When La5Ni2 (C2/c) (temperature: melting, phases: both) is calculated with ab initio molecular dynamics (r2SCAN, at a learned potential's melting point), the mean atomic volume of the crystal at the computed melting point from first-principles molecular dynamics is 30.01 Å3/atom.